{"formula": "Sr2Ni9Sb", "sg": "No. 65", "case": "(110) face", "xc": "r2SCAN", "surface energy per unit area [J m-2]": 1.4}